First-principles data

Crystal & Symmetry & Functional & Result \\
\hline
CsTlCo2Br8 & P-1 & HSE06 hybrid DFT & magnitude of the largest Co magnetic moment within atomic spheres 2.86 Bohr magnetons; magnitude of the largest Br magnetic moment within atomic spheres 0.16 Bohr magnetons \\
monoclinic VLiCs$_{2}$F$_{6}$ & C2/m, No. 12 & HSE06 hybrid DFT & magnitude of the largest V magnetic moment within atomic spheres 1.53 Bohr magnetons \\
trigonal CrZnTlCl$_{6}$ & P312, No. 149 & HSE06 hybrid DFT & magnitude of the largest Cr magnetic moment within atomic spheres 2.77 Bohr magnetons \\
rhombohedral NiTlK$_{2}$F$_{6}$ & R$\bar{3}$, No. 148 & HSE06 hybrid DFT & magnitude of the largest Ni magnetic moment within atomic spheres 1.73 Bohr magnetons \\
K2NpO4(O2) & C2/m & HSE06 hybrid DFT & magnitude of the largest O magnetic moment within atomic spheres 0.31 Bohr magnetons \\
orthorhombic Fe$_{7}$MnCa$_{2}$Sr$_{6}$O$_{24}$ & Cmm2, No. 35 & HSE06 hybrid DFT & magnitude of the largest Fe magnetic moment within atomic spheres 3.60 Bohr magnetons; magnitude of the largest Mn magnetic moment within atomic spheres 2.85 Bohr magnetons \\
orthorhombic CoLu$_{2}$BaO$_{5}$ & Pnma, No. 62 & HSE06 hybrid DFT & magnitude of the largest Co magnetic moment within atomic spheres 2.51 Bohr magnetons \\
triclinic Fe$_{3}$Ca$_{2}$O$_{8}$ & P$\bar{1}$, No. 2 & HSE06 hybrid DFT & magnitude of the largest Fe magnetic moment within atomic spheres 3.31 Bohr magnetons \\
trigonal IrNiF$_{6}$ & P$\bar{3}$1c, No. 163 & HSE06 hybrid DFT & magnitude of the largest Ni magnetic moment within atomic spheres 1.77 Bohr magnetons; magnitude of the largest Ir magnetic moment within atomic spheres 0.56 Bohr magnetons \\
orthorhombic CrEuGeO$_{5}$ & Pbam, No. 55 & HSE06 hybrid DFT & magnitude of the largest Eu magnetic moment within atomic spheres 5.90 Bohr magnetons; magnitude of the largest Cr magnetic moment within atomic spheres 2.39 Bohr magnetons \\
trigonal SnFe$_{2}$Ba$_{3}$O$_{9}$ & P$\bar{3}$m1, No. 164 & HSE06 hybrid DFT & magnitude of the largest Fe magnetic moment within atomic spheres 3.64 Bohr magnetons \\
YbIn2O(BO3)2 & C2 & HSE06 hybrid DFT & magnitude of the largest Yb magnetic moment within atomic spheres 0.39 Bohr magnetons \\
trigonal IrRbTeO$_{6}$ & P312, No. 149 & HSE06 hybrid DFT & magnitude of the largest Ir magnetic moment within atomic spheres 0.89 Bohr magnetons; magnitude of the largest O magnetic moment within atomic spheres 0.11 Bohr magnetons \\
monoclinic SnAl$_{2}$GaSe$_{6}$ & C2/c, No. 15 & HSE06 hybrid DFT & magnitude of the largest Sn magnetic moment within atomic spheres 0.17 Bohr magnetons; magnitude of the largest Se magnetic moment within atomic spheres 0.13 Bohr magnetons \\
trigonal Fe$_{2}$YBa$_{3}$O$_{9}$ & P3m1, No. 156 & HSE06 hybrid DFT & magnitude of the largest Fe magnetic moment within atomic spheres 3.89 Bohr magnetons; magnitude of the largest O magnetic moment within atomic spheres 0.13 Bohr magnetons \\
rhombohedral Y$_{7}$BCl$_{12}$ & R$\bar{3}$, No. 148 & HSE06 hybrid DFT & magnitude of the largest Y magnetic moment within atomic spheres 0.13 Bohr magnetons \\